## Bi6SeO12 in R-3, Li_i center, in equilibrium with the phases into which the crystal would decompose
r2SCAN with HSE06 band edges results
remark: further charges may be stable
formation energy in the +1 charge state with the Fermi level at the valence band maximum: -0.15 eV

## half-Heusler BiNiSc, V_Bi center, in the growth that favours it most
r2SCAN with HSE06 band edges results
formation energy in the +1 charge state with the Fermi level at the valence band maximum: 3.63 eV
formation energy in the 0 charge state with the Fermi level at the valence band maximum: 3.61 eV
formation energy in the -1 charge state with the Fermi level at the valence band maximum: 3.71 eV